Simulation summary

## PdCo$_{2}$ in P-3m1, trigonal
DFT (PBE) results
unit cell volume (Z = 1): 37.88 Å³
volume per atom: 12.63 Å³

## ScInO$_{3}$ in P3m1, trigonal
MACE-MPA-0 (machine-learned potential) results
unit cell volume (5 atoms): 61.03 Å³

## Sc$_{2}$Se$_{2}$Te in R-3m, rhombohedral
r2SCAN+rVV10 results
unit cell volume (hexagonal axes, Z = 3): 395.3 Å³

## 6R-TaSe2 in R3m
r2SCAN+D3(BJ) results
unit-cell volume (hexagonal axes, 18 atoms): 394.0 Å³
volume per atom: 21.89 Å³